Computed values

KPuF4 (P4/mmm) by r2SCAN+U → ΔE<sub>hull</sub> 0.0 meV per atom, crystal density 6.00 g/cc
orthorhombic NbAlO<sub>4</sub> (Cmmm) by DFT (LDA) → directionally averaged hole effective mass (harmonic mean) 1.636 m₀
Sr-terminated SrHfO<sub>3</sub>(010) (orthorhombic perovskite type)–Rh(111) interface by r2SCAN+rVV10 (remark: this method failed a lab check: a work of adhesion's change between two substrates) → reversible work per unit area to separate the interface into two free surfaces 1.15 J m-2, interfacial work of adhesion (bounded above by 2γ of the metal) 1.15 J m-2, equilibrium contact angle 125 deg
monoclinic PtFe<sub>2</sub> (C2/m) by DFT-r2SCAN → orbital-resolved DOS at E<sub>F</sub> for Fe 3d (eV⁻¹ per Fe atom) 0.65, orbital-resolved DOS at E<sub>F</sub> for Pt 5d (eV⁻¹ per Pt atom) 0.35
KAgSeCl6 (P312) by DFT-HSE06 → theoretical band gap 3.18 eV
beta-CdP<sub>2</sub> (P4<sub>3</sub>2<sub>1</sub>2) by r2SCAN+SOC → thermopower S (undoped, a direction, 900 K) -490 μV K⁻¹
orthorhombic LiSbO<sub>3</sub> (Pnna) by DFT-HSE06 → theoretical minimum vertical gap between the valence and conduction bands 4.28 eV, theoretical SOC-corrected band gap 4.29 eV
orthorhombic Rh<sub>4</sub>RuV<sub>3</sub> (Amm2) by DFT-r2SCAN → d(log moment)/d(log volume) 3.61, inverse volume compressibility 256 GPa
rhombohedral TlSeO<sub>4</sub> (R32) by DFT-r2SCAN → nearest-neighbour Se–O distance 1.62 angstrom, nearest-neighbour Tl–O distance 2.26 angstrom
hexagonal Fe<sub>3</sub>YSi<sub>2</sub> (P6<sub>3</sub>/mmc) by r2SCAN+SOC → total spin magnetisation (μ₀M_spin) 0.77 T
rhombohedral Er<sub>2</sub>Cs<sub>3</sub>Br<sub>9</sub> (R-3c) by r2SCAN+rVV10 (remark: 4f levels left out) → hydrostatic pressure coefficient of the energy gap -116 meV/GPa, theoretical bandgap volume deformation potential α<sub>V</sub> 1.90 eV, theoretical hydrostatic deformation potential of the lowest direct gap (dE/d ln V) 1.90 eV, inverse volume compressibility 16.4 GPa
trigonal Mo<sub>2</sub>TiSe<sub>2</sub>S<sub>4</sub> (P3m1) by r2SCAN+rVV10 → crystal density 4.89 g/cc
monoclinic CuY<sub>4</sub>Te<sub>2</sub>Se (P2/m) by r2SCAN+rVV10 → interband ε<sub>2</sub> averaged over 800–2500 nm 21
cubic Mg<sub>2</sub>Sc<sub>6</sub>N (Fm-3m) by DFT-r2SCAN → formation energy -0.48 eV/atom
Rb2Np3O8(TeO3)2 (P-1) by r2SCAN+U → Te 5s PDOS per atom integrated over occupied states 1.3, DOS-weighted average of E − E<sub>VBM</sub> over occupied Te 5s states -8.13 eV, Te 5p PDOS per atom integrated over occupied states 1.9, DOS-weighted average of E − E<sub>VBM</sub> over occupied Te 5p states -4.11 eV, O 2p PDOS per atom integrated over occupied states 4.6, DOS-weighted average of E − E<sub>VBM</sub> over occupied O 2p states -2.42 eV
orthorhombic HgCu<sub>2</sub>SiSe<sub>2</sub>S<sub>2</sub> (Fmm2), Si vacancy (VSi), in the growth that favours it most by r2SCAN with HSE06 band edges → E<sub>form</sub> at the VBM (q = -2) 5.21 eV, E<sub>form</sub> at the VBM (q = -4) 7.70 eV
monoclinic Bi<sub>2</sub>Sn<sub>4</sub>In<sub>5</sub> (C2/m) by DFT-r2SCAN → volume-normalized absorption cross section of a small nanosphere in water (400–700 nm) 5.4 μm²/μm³, volume-normalized absorption cross section of a small nanosphere in water (700–1350 nm) 1.2 μm²/μm³
luzonite Ga<sub>0.75</sub>Al<sub>0.25</sub>As by r2SCAN+SOC → Seebeck coefficient S of the undoped material at 600 K -625 μV K⁻¹, Seebeck coefficient S of the undoped material at 900 K -381 μV K⁻¹
grossular (Al<sub>2</sub>Ca<sub>3</sub>Si<sub>3</sub>O<sub>12</sub>) by DFT-r2SCAN (remark: with most of the surface rearranged) → area-averaged γ of the equilibrium crystal shape (ECS) 1.68 J m-2, flatness of the Wulff construction 1, crystal elongation from the Wulff construction 1, formation energy of a 5 nm nanoparticle -3.170 eV/atom
rhombohedral Ba<sub>7</sub>GeB<sub>6</sub>O<sub>18</sub> (R-3) by DFT-r2SCAN → B 2p PDOS per atom integrated over occupied states 1.1, DOS-weighted average of E − E<sub>VBM</sub> over occupied B 2p states -3.88 eV, O 2p PDOS per atom integrated over occupied states 5.1, DOS-weighted average of E − E<sub>VBM</sub> over occupied O 2p states -2.30 eV
monoclinic Y<sub>2</sub>GeO<sub>5</sub> (P2<sub>1</sub>/c) by DFT-r2SCAN → phonon cut-off frequency ν<sub>max</sub> 858 cm⁻¹, highest LO phonon frequency at Γ 851 cm⁻¹, average phonon frequency ⟨ω⟩ 359 cm⁻¹, equivalent Debye temperature for the first phonon frequency moment 690 K, largest gap in the vibrational density of states (VDOS) 108 cm⁻¹, zero-point vibrational energy 66.8 meV per atom
TaIrAu (Imm2) by DFT-r2SCAN → volume-normalized absorption cross section of a small nanosphere in water (400–700 nm) 7.5 μm²/μm³, volume-normalized absorption cross section of a small nanosphere in water (700–1350 nm) 4.5 μm²/μm³
monoclinic CrCs<sub>3</sub>O<sub>4</sub> (C2) by r2SCAN+U → average electron effective mass 10.00 m₀
orthorhombic ordered CsBr<sub>0.8</sub>Cl<sub>0.2</sub> (Immm) by r2SCAN+rVV10 → rms vibrational amplitude of cesium along a single axis at T = 298 K 0.188 angstrom, rms vibrational amplitude of bromine along a single axis at T = 298 K 0.193 angstrom, rms vibrational amplitude of chlorine along a single axis at T = 298 K 0.196 angstrom
rhombohedral Zn<sub>17</sub>ScCa (R3m) by DFT-r2SCAN → wavelength of the reflectance dip 620 nm, dip reflectance 58 %
monoclinic Au<sub>2</sub>Cs<sub>3</sub>O<sub>4</sub> (C2) by DFT-r2SCAN → m<sub>e</sub>* at 9° from [10−1] 4.5 m₀, m<sub>e</sub>* at 25° from [101] 6.3 m₀
Mg2SiO4 (Fd-3m), +2% biaxial strain in the (110) plane by DFT-r2SCAN → strain energy per atom 9.348 meV per atom, mean in-plane stress (negative in compression) 7.783 GPa
orthorhombic LiMo<sub>2</sub>O<sub>9</sub>As (Pmmn), p-type transport by HSE06+SOC → maximum PF/τ at room temperature 14 ×10¹⁰ W/(m K² s), maximum PF/τ at 600 K 26 ×10¹⁰ W/(m K² s), maximum PF/τ at 900 K 30 ×10¹⁰ W/(m K² s)
rhombohedral ordered ScSe<sub>0.2</sub>S<sub>0.8</sub> (R-3m) by DFT-r2SCAN → intraband plasma frequency 4.82 eV, v<sub>F</sub>,rms 5.31 ×10⁵ m/s, product of resistivity and mean free path 12.0 ×10⁻¹⁶ Ω m², minimum plasma frequency 3.98 eV, maximum Drude plasma frequency 5.19 eV, figure of merit ρλ along the optimal transport axis 10.7 ×10⁻¹⁶ Ω m²
cubic Ca<sub>2</sub>Sb<sub>2</sub>O<sub>7</sub> (Fd-3m), p-type transport by r2SCAN+SOC (remark: The undoped crystal's own electrons and holes change the coefficient by 10 μV/K or more up to 10¹⁹ per cm³ at 600 K and up to 10²⁰ at 900 K, and the second set's often at heavier doping and lower temperature too. Those values, of which some even have their sign reversed, hang on the gap, and on giving electrons and holes the same relaxation time. r2SCAN usually makes a gap too narrow. HSE06 gives these bands a gap of 1.44 eV) → Seebeck coefficient S at T = 900 K and doping concentration 1e+18 cm⁻³ -267 μV K⁻¹, Seebeck coefficient S at T = 900 K and doping concentration 1e+19 cm⁻³ -172 μV K⁻¹, Seebeck coefficient S at T = 900 K and doping concentration 1e+20 cm⁻³ 382 μV K⁻¹, Seebeck coefficient S at T = 900 K and doping concentration 1e+21 cm⁻³ 241 μV K⁻¹
cubic Fe<sub>4</sub>ZrSc (F-43m) by DFT-r2SCAN → crystal density 6.76 g/cc, decomposition energy ΔE<sub>d</sub> (compound minus competing phases) -11 meV per atom, cohesive energy 4.94 eV/atom, N(E<sub>F</sub>) 0.34 per eV per atom
Sr2Zn15Ga2 (R-3m) by DFT-r2SCAN → Zn 3d PDOS per atom integrated over occupied states 10, band center ε_3d − E<sub>F</sub> of occupied Zn states -7.74 eV, Ga 4s PDOS per atom integrated over occupied states 1.5, band center ε_4s − E<sub>F</sub> of occupied Ga states -6.45 eV, Ga 4p PDOS per atom integrated over occupied states 3.3, band center ε_4p − E<sub>F</sub> of occupied Ga states -3.63 eV